Computed values

Within DFT-r2SCAN, InAl3N4 (Cm, no. 8) is found to have a Miller coefficient of 0.030 pm/V.
Within DFT-r2SCAN, Na5Er4Si4O16F (I-4, no. 82) is found to have a Miller coefficient of 0.010 pm/V.